DFT results

| compound | space group | system | functional | result |
|---|---|---|---|---|
| F10La3Rb | Fm-3m, no. 225 | - | r²SCAN | formation energy from the elements -4.26 eV per atom |
| In3Rh2 | P-3m1, no. 164 | at 4 GPa | HSE06 | lowest zone-center optical phonon frequency (negative if imaginary) 111.2 cm-1 |
| FSe | P1, no. 1 | - | r2SCAN+rVV10 | formation energy from the elements -1.09 eV per atom |
| F5K3Zn | I4/mcm, no. 140 | - | HSE06 | computed bandgap 6.53 eV |
| MgNbSc2 | P4/mmm, no. 123 | - | r²SCAN | average net Bader charge per Sc atom 1.07 e; average net Bader charge per Mg atom -0.51 e; average net Bader charge per Nb atom -1.62 e |
| A-site-ordered perovskite Cu3O12Sn4Sr | - | - | r²SCAN | K_0 199 GPa |
| Cu5Pb | C2/m, no. 12 | - | PET-MAD-S 1.6 (machine-learned potential) | K_0 88 GPa |
| LuTaO4 | I41/a | - | r²SCAN | electron effective mass 3.00 m_0 |
| AlBi2MgO6 | P2_1/c, no. 14 | - | r²SCAN | volume dependence of the magnetic moment, ∂ln m/∂ln V 12.6; K 155 GPa |
| CdO3Pb | R-3, no. 148 | - | PBEsol | formation energy from the elements -1.00 eV per atom |
| cubic I6Rb2Te | - | - | HSE06 + spin-orbit coupling | intrinsic thermopower at 900 K with a scattering rate proportional to the density of states -851 uV/K |
| Zr3Au on Cd2SeTe(110) | - | - | r²SCAN | interface energy per unit area -0.16 J m-2 |
| BaMg2O3 | Immm, no. 71 | - | an optimally tuned hybrid with spin-orbit coupling | computed bandgap 5.70 eV |
| Ti2S3Se | C2/m | - | r2SCAN+D3(BJ)-ATM | formation energy from the elements -1.52 eV per atom |
| B6Cr5 | Cmmm, no. 65 | - | r²SCAN | Cr 3d orbital occupancy per atom 5.1; Cr 3d-band center vs. E_F (occupied states) -2.94 eV; B 2p orbital occupancy per atom 2.5; B 2p-band center vs. E_F (occupied states) -5.67 eV |
| CCo2RuSc(001) surface | P4/mmm, no. 123 | top layer ScRu, then Co2C | r²SCAN | work function Φ 4.37 eV |